Calculated properties

[r2SCAN meta-GGA] H1 La2 Li1 O3 (Immm): rms vibrational amplitude of lithium along a single axis at T = 298 K = 0.133 angstrom, rms vibrational amplitude of lanthanum along a single axis at T = 298 K = 0.069 angstrom, rms vibrational amplitude of oxygen along a single axis at T = 298 K = 0.090 angstrom, rms vibrational amplitude of hydrogen along a single axis at T = 298 K = 0.144 angstrom
[r2SCAN meta-GGA] C1 Ti2 (R-3m): bulk modulus B = 143 GPa
[r2SCAN+rVV10] a-Se0.52Si0.4Te0.08 (remark: a learned potential made the glass): volumetric mass density = 3.335 g/cc, Young's modulus = 17.1 GPa, mean coordination number ⟨r⟩ = 2.80, average nearest-neighbor bond length = 2.330 angstrom, E_form = -0.287 eV/atom
[r2SCAN meta-GGA] B12 Cl1 Pr1 Rb1 (Imm2), without spin polarization: formation energy per atom = -0.12 eV/atom
[r2SCAN with spin–orbit coupling] Ag1 Au1 P3 (C2/m), holes in the valence band (remark: The undoped crystal's own electrons and holes change the coefficient by 10 μV/K or more up to 10¹⁸ per cm³ at 300 K, up to 10¹⁹ at 600 K and up to 10²⁰ at 900 K, and the second set's often at heavier doping and lower temperature too. Those values, of which some even have their sign reversed, hang on the gap, and on giving electrons and holes the same relaxation time. r2SCAN usually makes a gap too narrow. HSE06 gives these bands a gap of 0.56 eV): maximum power factor per unit relaxation time (PF/τ) for Seebeck magnitudes ≥ 100 μV/K at 600 K = 10 ×10¹⁰ W/(m K² s), maximum power factor per unit relaxation time (PF/τ) for Seebeck magnitudes ≥ 100 μV/K at 900 K = 23 ×10¹⁰ W/(m K² s)
[HSE06 hybrid DFT] Al1 Co1 Ir1 Mg1(110) (F-43m), 4.2 Å slab (remark: doubtful: it includes the strain energy of another functional's geometry): specific surface energy = 1.19 J m⁻²
[r2SCAN+rVV10] Ni3Sn4 (100)/AlN (10-10): shortest nearest-neighbor distance across the interface = 1.89 angstrom
[r2SCAN meta-GGA] Ga1 Mg6 Si2 (Immm): hyperbolic spectral bandwidth Δ(ħω) = 0.00 eV, average interband ε₂ between 800 and 2500 nm = 51
[r2SCAN meta-GGA] Co3 Te8 (R-3) (remark: the magnetic order is undecided): maximum local magnetic moment = 0.57 μ_B, saturation magnetization = 0.04 T, Fermi-level spin polarization magnitude = 88 %, magnetic energy difference ΔE = E_other − E_FM (lowest-energy other order) = 3 meV per magnetic atom
[HSE06 hybrid DFT] In2 O1 Y4 (I4/mmm) (remark: without LO-TO splitting): top zone-centre optical mode = 402 cm-1
[r2SCAN meta-GGA] Cr1 Rh6 Ru1 (P4/mmm): electronic density of states at the Fermi level N(E_F) = 0.93 per eV per atom
[r2SCAN+rVV10] struvite-type KMgAsO4·6H2O (remark: has imaginary modes; without LO-TO splitting): top zone-centre optical mode = 3791 cm-1
[r2SCAN meta-GGA] Hf1 In1 Ru2 (Fm-3m): interband contribution to ε_2 at 3 eV = 17, interband contribution to ε_2 at 5 eV = 16
[r2SCAN+rVV10] S2 Si1 Sr2 Te2 (P21/m), absolute temperature 300 K: median mean free path of heat carriers = 18 nm, median group velocity v_g of the heat carriers = 1.9 km s⁻¹, median lifetime of the phonons responsible for heat conduction = 8.7 ps
[DD-RSH-CAM] zinc-blende ZnTe, Ta in an interstitial position: PL FWHM (300 K, hole capture, initial charge +1) = 0.28 eV
[r2SCAN meta-GGA] Ge3 La1 W1 (P63/mmc): bare Drude plasma energy = 3.01 eV, minimum Drude plasma frequency over polarization directions = 2.04 eV, lowest plasmon energy = 16.68 eV, solar-weighted absorptance of an optically thick sample = 48 %, T_vis of a 10 nm film = 20 %, hyperbolic spectral bandwidth Δ(ħω) = 0.00 eV